First-principles data

Fe2CoPt2 (I4mm) was studied in PET-OMat-S (machine-learned potential), where its cell volume V equals 132.6 Å³, its number of formula units Z equals 2 and its volume per atom equals 13.26 Å³.